| crystal | space group | method | result |
|---|---|---|---|
| tetragonal GaCu2 | I4/mmm, no. 139 | PET-MAD-S 1.6 (machine-learned potential) | unit cell volume (6 atoms) 75.29 Å³ |
| monoclinic La4Pd2Ag5 | P2/m, no. 10 | PET-MAD-S 1.6 (machine-learned potential) | unit cell volume 275.9 Å³; number of atoms in the cell 11 |
| tetragonal RbLiS | P4/nmm, no. 129 | PET-OMAD-S (machine-learned potential) | unit cell volume 137.1 Å³; number of atoms in the cell 6 |
| monoclinic Au5In | C2/m, no. 12 | PET-OMat-S (machine-learned potential) | unit cell volume (12 atoms) 222.8 Å³; volume per atom 18.57 Å³ |
| LuNbN2 | P63/mmc | r2SCAN | unit cell volume 93.20 Å³; number of formula units Z 2; volume per atom 11.65 Å³ |
| tetragonal Hf3TiO8 | P-4m2, no. 115 | PBE | unit cell volume 130.8 Å³; number of formula units Z 1 |
| MgSeO4 | I-4 | PBEsol | unit cell volume 224.2 Å³; number of atoms in the cell 12; volume per atom 18.68 Å³ |
| orthorhombic HfPtSi | Pnma, no. 62 | PBEsol | unit cell volume 189.0 Å³; number of atoms in the cell 12 |